Task: estimate the r²SCAN result for Sr2Mn2OSe2F2 (I4/mmm).
Answer: crystallographic density D$_{x}$ 5.11 g/cm3, E$_{hull}$ (compound itself excluded from the hull) -9 meV per atom and cohesive energy per atom 4.77 eV/atom

Task: estimate the r2SCAN+rVV10 result for ScLiO$_{2}$ (Pnma).
Answer: crystallographic density D$_{x}$ 3.48 g/cm3, E$_{hull}$ (compound itself excluded from the hull) 33 meV per atom and cohesive energy per atom 6.14 eV/atom

Q: What does r²SCAN give for Co$_{7}$U$_{4}$B$_{6}$ (Im$\bar{3}$m)?
A: The crystallographic density D$_{x}$ is 11.04 g/cm3, the cohesive energy per atom is 5.58 eV/atom and the DOS at E$_{F}$ is 0.526 per eV per atom.

Q: What does r²SCAN give for Co–Fe–Zr–B glass (55 at.% Co, 21 at.% Fe, 14 at.% Zr and 10 at.% B) (remark: a learned potential made the glass)?
A: The dens. is 7.941 g/cm3 and the energy of formation from the elements is -0.037 eV/atom.